Computed values

C2InOTi4 in P-6m2, #187 was studied in PBEsol+DMFT, where its largest lasting moment of a d shell in the paramagnet equals 0.091 μB, its largest instantaneous moment of a d shell equals 1.564 μB and its mass enhancement of the quasiparticles equals 1.154.

Mn3CoPt4 intermetallic in C2/m, #12 was studied in PBEsol+DMFT (remark: not the ground state), where its largest lasting moment of a d shell in the paramagnet equals 3.840 μB and its largest instantaneous moment of a d shell equals 3.960 μB.

The Hf_Al defect in monoclinic AlNbO4 (substitution level 1/6) was studied in PBEsol+DMFT, where its largest lasting moment of a d shell in the paramagnet equals 0.743 μB and its largest instantaneous moment of a d shell equals 1.510 μB.

WMoPt2 intermetallic in Pmm2, #25 was studied in PBEsol+DMFT, where its largest lasting moment of a d shell in the paramagnet equals 0.098 μB, its largest instantaneous moment of a d shell equals 1.740 μB and its mass enhancement of the quasiparticles equals 1.043.

the sodium thallium iron sulfide NaTlFe2S4 in Cm, #8 was studied in PBEsol+DMFT (remark: not the ground state), where its largest lasting moment of a d shell in the paramagnet equals 0.871 μB, its largest instantaneous moment of a d shell equals 2.000 μB and its mass enhancement of the quasiparticles equals 1.909.

Ir4Pt4Cu5Ni in P1 was studied in PBEsol+DMFT, where its largest lasting moment of a d shell in the paramagnet equals 0.227 μB, its largest instantaneous moment of a d shell equals 1.049 μB and its mass enhancement of the quasiparticles equals 1.092.

Within PBEsol+DMFT, Mo substituting for Al in zinc-blende AlP in F-43m (1 in 27) is found to have a largest lasting moment of a d shell in the paramagnet of 1.835 μB and a largest instantaneous moment of a d shell of 2.362 μB.

Within PBEsol+DMFT, Co2Ni2Cu3 intermetallic in Imm2, #44 is found to have a largest lasting moment of a d shell in the paramagnet of 1.228 μB, a largest instantaneous moment of a d shell of 1.699 μB and a mass enhancement of the quasiparticles of 3.073.